Computed values

CaPtGa4 (Cmcm)
functional: r2SCAN+rVV10
total magnetic moment per formula unit: 0.00 μB

BaFeSeO6 (P312)
functional: PBEsol+U
remark: another spin order may be lower
magnetic moment: 2.00 μB per formula unit

Gd2Fe17B2 (gadolinium iron boride) (C2/m)
functional: PBE+U
remark: another spin order may be lower
total spin moment: 22.1 μB per formula unit

Ru3Ga intermetallic (Fm-3m)
functional: BEEF-vdW
remark: another spin order may be lower
magnetic moment per formula unit: 1.47 μB